Simulation summary

Compound	Space group	Functional	Result
Ba2MnRuO6	No. 12	HSE	conventional cell volume (60 atoms) 798.0 Å³
ZrGaTl2	I4/mmm	DFT-LDA	volume of the unit cell 163.5 Å³; number of formula units Z 2